compound & method & unit cell volume (hexagonal axes) [Å³] & number of atoms in the cell \\
\hline
rhombohedral antimony telluride & r2SCAN+rVV10 & 492.6 & 15 \\